1. Cu2MnNa2S4 [C2/m, #12]: r2SCAN nearest neighbours (Cu–S) 2.28 Å, nearest neighbours (Mn–S) 2.40 Å, nearest neighbours (Na–S) 2.87 Å
2. LiN2NaTi [C2/m, #12]: r2SCAN + spin-orbit coupling valence spin splitting 0.00 meV, valence spin splitting coefficient α 0.00 eV Å, conduction spin splitting 0.00 meV, conduction spin splitting coefficient α 0.00 eV Å
3. Au2InLa [P63/mmc, #194]: r2SCAN elastic constant (C11) 126 GPa, elastic constant (C12) 71.2 GPa, elastic constant (C13) 65.4 GPa, elastic constant (C33) 123 GPa, elastic constant (C44) 26.6 GPa
4. C2H2CdClN3 [C2/c, #15]: r2SCAN+rVV10 energy above hull 197 meV/atom, cohesive energy 4.33 eV/atom, density 3.10 g/cm³